First-principles data

[r2SCAN] Ag4InGa2 (space group Cmmm): shortest Ag–Ga bond length = 2.67 angstrom, shortest Ag–In bond length = 2.92 angstrom
[r2SCAN] Y3Al (space group Immm): magnetic moment per atom = 0.00 μ_B/atom
[r²SCAN+U] NaBaFe2F9 (space group P21/c): elastic constant C44 = 19.6 GPa, elastic constant C55 = 15.9 GPa, elastic constant C66 = 24.8 GPa, elastic constant C15 = 1.7 GPa, elastic constant C25 = -0.6 GPa, elastic constant C35 = 4.1 GPa
[r²SCAN with HSE06 band edges] ordered Sn0.25Ge0.75O2 (space group Immm), germanium interstitial (Ge_i) (remark: further charges may be stable): (+4/+2) level relative to the valence band maximum = 2.19 eV, (+4/+2) level's depth below the conduction band minimum = 1.09 eV, (+2/+1) level relative to the valence band maximum = 3.21 eV, (+2/+1) level's depth below the conduction band minimum = 0.07 eV, (+1/0) level relative to the valence band maximum = 3.26 eV, (+1/0) level's depth below the conduction band minimum = 0.02 eV